Computed values

Formula	Symmetry	Functional	Cell volume V [Å³]	Number of formula units Z
La-Pd-Ag-Ga compound La2Pd3AgGa4	P-4m2, tetragonal	r2SCAN meta-GGA	199.7	1